Calculated properties

With PBE, we obtain for ordered Zr0.5Hf0.5O2 (space group P-4m2) a volume of the conventional unit cell of 68.63 Å³ and a number of atoms in the cell of 6. Calculations on TlYI4 (space group P-62m) with r2SCAN yield a volume of the unit cell of 780.7 Å³, a number of formula units Z of 3 and a volume per atom of 43.37 Å³. With PBEsol, we obtain for Ti2Co3Si (space group P63/mmc) a unit-cell volume (Z = 2) of 143.0 Å³. Calculations on NiAl (nickel monoaluminide) (space group R-3m) with PBEsol yield a conventional cell volume (hexagonal axes, Z = 3) of 73.39 Å³ and a volume per atom of 12.23 Å³.